Calculated properties

r²SCAN run on orthorhombic ordered In₀.₈Ga₀.₂Sn (No. 65) finished: indium 5s occupation number per atom = 1.4, mean energy of the filled indium 5s states measured from the Fermi level = -4.36 eV, indium 5p occupation number per atom = 1.6, mean energy of the filled indium 5p states measured from the Fermi level = -4.07 eV, gallium 4s occupation number per atom = 1.4, mean energy of the filled gallium 4s states measured from the Fermi level = -5.19 eV
r2SCAN+rVV10 run on SeF (P1) finished: selenium 4p occupation number per atom = 3.3, Se 4p-band center vs. VBM (occupied states) = -2.99 eV, fluorine 2p occupation number per atom = 5.3, F 2p-band center vs. VBM (occupied states) = -5.47 eV
r²SCAN run on orthorhombic yttrium scandium selenide (Y₃ScSe₄) (No. 65) finished: yttrium 4d occupation number per atom = 2.2, scandium 3d occupation number per atom = 2.0, mean energy of the filled scandium 3d states measured from the Fermi level = -2.93 eV, selenium 4p occupation number per atom = 4.6, mean energy of the filled selenium 4p states measured from the Fermi level = -5.32 eV
r²SCAN run on rhombohedral Fe-Co compound FeCo₄ (No. 166) finished: iron 3d occupation number per atom = 6.7, mean energy of the filled iron 3d states measured from the Fermi level = -3.30 eV, cobalt 3d occupation number per atom = 7.7, mean energy of the filled cobalt 3d states measured from the Fermi level = -3.18 eV
r²SCAN run on monoclinic vanadium chromium zinc carbide (V₄Cr₂Zn₃C₃) (No. 15) finished: carbon 2p occupation number per atom = 3.3, mean energy of the filled carbon 2p states measured from the Fermi level = -4.61 eV
r2SCAN+rVV10 run on orthorhombic BiSbSe₄Tl₂ (No. 74) finished: thallium 6s occupation number per atom = 1.9, mean energy of the filled thallium 6s states measured from the Fermi level = -5.03 eV, thallium 6p occupation number per atom = 1.1, bismuth 6s occupation number per atom = 2.0, mean energy of the filled bismuth 6s states measured from the Fermi level = -10.85 eV, bismuth 6p occupation number per atom = 2.3
r²SCAN run on tetragonal manganese rhodium aluminum boride (Mn₂Rh₅AlB₂) (No. 127) finished: boron 2p occupation number per atom = 2.4, mean energy of the filled boron 2p states measured from the Fermi level = -4.81 eV
r²SCAN run on monoclinic yttrium nickel silicide (Y₃Ni₇Si₄) (No. 12) finished: yttrium 4d occupation number per atom = 2.3, mean energy of the filled yttrium 4d states measured from the Fermi level = -2.89 eV, nickel 3d occupation number per atom = 8.9, mean energy of the filled nickel 3d states measured from the Fermi level = -2.11 eV, silicon 3p occupation number per atom = 3.1, mean energy of the filled silicon 3p states measured from the Fermi level = -3.50 eV
r2SCAN+rVV10 run on Fr2AgAuCl6 (I4/mmm) finished: silver 4d occupation number per atom = 9.7, Ag 4d-band center vs. VBM (occupied states) = -2.90 eV, gold 5d occupation number per atom = 9.1, Au 5d-band center vs. VBM (occupied states) = -4.12 eV, chlorine 3p occupation number per atom = 5.5, Cl 3p-band center vs. VBM (occupied states) = -2.54 eV
r²SCAN run on TaMoRhPt (Pmmm) finished: tantalum 5d occupation number per atom = 3.9, mean energy of the filled tantalum 5d states measured from the Fermi level = -2.91 eV, molybdenum 4d occupation number per atom = 5.3, mean energy of the filled molybdenum 4d states measured from the Fermi level = -2.58 eV, rhodium 4d occupation number per atom = 8.2, mean energy of the filled rhodium 4d states measured from the Fermi level = -3.13 eV
r2SCAN+rVV10 run on triclinic C₂₀H₃₈N₂O₈ (No. 2) finished: carbon 2p occupation number per atom = 2.7, C 2p-band center vs. VBM (occupied states) = -5.22 eV, hydrogen 1s occupation number per atom = 0.7, H 1s-band center vs. VBM (occupied states) = -5.09 eV, oxygen 2p occupation number per atom = 4.5, O 2p-band center vs. VBM (occupied states) = -3.23 eV
r²SCAN run on monoclinic Cu-Au-In compound Cu₂Au₂In (No. 12) finished: indium 5p occupation number per atom = 2.6, mean energy of the filled indium 5p states measured from the Fermi level = -4.08 eV
r²SCAN run on tetragonal V-Fe-Pt compound VFePt₂ (No. 123) finished: vanadium 3d occupation number per atom = 3.9, mean energy of the filled vanadium 3d states measured from the Fermi level = -2.01 eV, iron 3d occupation number per atom = 6.5, mean energy of the filled iron 3d states measured from the Fermi level = -3.23 eV, platinum 5d occupation number per atom = 8.9, mean energy of the filled platinum 5d states measured from the Fermi level = -4.20 eV
r2SCAN+U run on tetragonal bismuth cobalt iron oxide (Bi₂CoFeO₆) (No. 99) finished: iron 3d occupation number per atom = 5.7, Fe 3d-band center vs. VBM (occupied states) = -5.34 eV, oxygen 2p occupation number per atom = 5.1, O 2p-band center vs. VBM (occupied states) = -2.90 eV
r2SCAN+rVV10 run on monoclinic C₁₅H₁₀F₂N₂O₅ (No. 7) finished: nitrogen 2p occupation number per atom = 2.8, N 2p-band center vs. VBM (occupied states) = -6.70 eV, fluorine 2p occupation number per atom = 5.2, F 2p-band center vs. VBM (occupied states) = -6.06 eV
r2SCAN+rVV10 run on trigonal indium gallium hafnium chloride (InGaHfCl₆) (No. 149) finished: hafnium 5d occupation number per atom = 2.4, chlorine 3p occupation number per atom = 5.4, Cl 3p-band center vs. VBM (occupied states) = -2.91 eV
r²SCAN run on orthorhombic Na₂N₂O₃·H₂O (No. 57) finished: nitrogen 2p occupation number per atom = 2.5, N 2p-band center vs. VBM (occupied states) = -5.97 eV, hydrogen 1s occupation number per atom = 0.4, H 1s-band center vs. VBM (occupied states) = -8.25 eV, oxygen 2p occupation number per atom = 4.8, O 2p-band center vs. VBM (occupied states) = -4.26 eV
r2SCAN+rVV10 run on hexagonal CsGdSeTe (No. 186) finished: cesium 5p occupation number per atom = 6.0, Cs 5p-band center vs. VBM (occupied states) = -8.63 eV, gadolinium 5d occupation number per atom = 1.8, gadolinium 4f occupation number per atom = 7.1, Gd 4f-band center vs. VBM (occupied states) = -4.85 eV, tellurium 5s occupation number per atom = 1.7
r²SCAN run on LaFeC2 (P41) finished: lanthanum 5d occupation number per atom = 2.0, mean energy of the filled lanthanum 5d states measured from the Fermi level = -3.39 eV, lanthanum 4f occupation number per atom = 0.2, mean energy of the filled lanthanum 4f states measured from the Fermi level = -2.15 eV, iron 3d occupation number per atom = 6.6, mean energy of the filled iron 3d states measured from the Fermi level = -2.26 eV
r2SCAN+rVV10 run on monoclinic bismuth scandium sulfide (Bi₃ScS₆) (No. 11) finished: bismuth 6s occupation number per atom = 1.9, Bi 6s-band center vs. VBM (occupied states) = -10.32 eV, bismuth 6p occupation number per atom = 2.2, scandium 3d occupation number per atom = 1.5, sulfur 3p occupation number per atom = 4.7, S 3p-band center vs. VBM (occupied states) = -2.64 eV
r²SCAN run on Mg8RuIn2 (Immm) finished: ruthenium 4d occupation number per atom = 8.3, mean energy of the filled ruthenium 4d states measured from the Fermi level = -1.40 eV, indium 5s occupation number per atom = 1.7, mean energy of the filled indium 5s states measured from the Fermi level = -5.71 eV, indium 5p occupation number per atom = 3.7, mean energy of the filled indium 5p states measured from the Fermi level = -2.33 eV
r²SCAN run on TiTa3Mn2 (P4/mmm) finished: titanium 3d occupation number per atom = 2.9, mean energy of the filled titanium 3d states measured from the Fermi level = -1.27 eV, tantalum 5d occupation number per atom = 4.0, mean energy of the filled tantalum 5d states measured from the Fermi level = -2.36 eV, manganese 3d occupation number per atom = 6.0, mean energy of the filled manganese 3d states measured from the Fermi level = -1.83 eV
r²SCAN run on tetragonal CaCo₂GeP (No. 107) finished: cobalt 3d occupation number per atom = 8.0, mean energy of the filled cobalt 3d states measured from the Fermi level = -2.09 eV, germanium 4s occupation number per atom = 1.5, mean energy of the filled germanium 4s states measured from the Fermi level = -9.25 eV, germanium 4p occupation number per atom = 3.3, mean energy of the filled germanium 4p states measured from the Fermi level = -3.59 eV
r2SCAN+U run on Na2MoReO6 (P21/c) finished: molybdenum 4d occupation number per atom = 3.9, Mo 4d-band center vs. VBM (occupied states) = -3.77 eV, rhenium 5d occupation number per atom = 4.0, Re 5d-band center vs. VBM (occupied states) = -6.37 eV, oxygen 2p occupation number per atom = 4.9, O 2p-band center vs. VBM (occupied states) = -4.43 eV
r²SCAN run on TaMnGe (Pnma) finished: tantalum 5d occupation number per atom = 4.2, mean energy of the filled tantalum 5d states measured from the Fermi level = -2.80 eV, manganese 3d occupation number per atom = 5.9, mean energy of the filled manganese 3d states measured from the Fermi level = -2.31 eV, germanium 4s occupation number per atom = 1.3, mean energy of the filled germanium 4s states measured from the Fermi level = -10.17 eV
r²SCAN run on rhombohedral iron cobalt silicide (FeCo₃Si₄) (No. 146) finished: iron 3d occupation number per atom = 7.1, mean energy of the filled iron 3d states measured from the Fermi level = -2.18 eV, cobalt 3d occupation number per atom = 8.0, mean energy of the filled cobalt 3d states measured from the Fermi level = -2.49 eV, silicon 3p occupation number per atom = 2.8, mean energy of the filled silicon 3p states measured from the Fermi level = -5.44 eV
r2SCAN+rVV10 run on triclinic C₁₇H₁₁NO₄ (No. 2) finished: nitrogen 2p occupation number per atom = 3.5, N 2p-band center vs. VBM (occupied states) = -5.18 eV
r²SCAN run on tetragonal yttrium iridium palladium germanide (YIrPdGe₂) (No. 119) finished: germanium 4s occupation number per atom = 1.3, mean energy of the filled germanium 4s states measured from the Fermi level = -9.88 eV, germanium 4p occupation number per atom = 2.9, mean energy of the filled germanium 4p states measured from the Fermi level = -4.20 eV
r²SCAN run on hexagonal As₂Sc₃Te (No. 194) finished: tellurium 5s occupation number per atom = 1.7, mean energy of the filled tellurium 5s states measured from the Fermi level = -12.31 eV, tellurium 5p occupation number per atom = 4.7, mean energy of the filled tellurium 5p states measured from the Fermi level = -3.95 eV
r²SCAN run on cubic Sc-Co-Ru-Al compound ScCoRuAl (No. 216) finished: scandium 3d occupation number per atom = 1.9, mean energy of the filled scandium 3d states measured from the Fermi level = -2.15 eV, cobalt 3d occupation number per atom = 7.9, mean energy of the filled cobalt 3d states measured from the Fermi level = -1.42 eV, ruthenium 4d occupation number per atom = 7.6, mean energy of the filled ruthenium 4d states measured from the Fermi level = -1.90 eV
r2SCAN+U run on tetragonal manganese tungsten oxide (No. 119) finished: manganese 3d occupation number per atom = 5.1, mean energy of the filled manganese 3d states measured from the Fermi level = -2.43 eV, tungsten 5d occupation number per atom = 2.9, mean energy of the filled tungsten 5d states measured from the Fermi level = -5.75 eV, oxygen 2p occupation number per atom = 5.0, mean energy of the filled oxygen 2p states measured from the Fermi level = -3.91 eV
r2SCAN+rVV10 run on C20H8CoN6S8 (P-1) finished: hydrogen 1s occupation number per atom = 0.7, H 1s-band center vs. VBM (occupied states) = -6.44 eV, sulfur 3p occupation number per atom = 3.7, S 3p-band center vs. VBM (occupied states) = -4.12 eV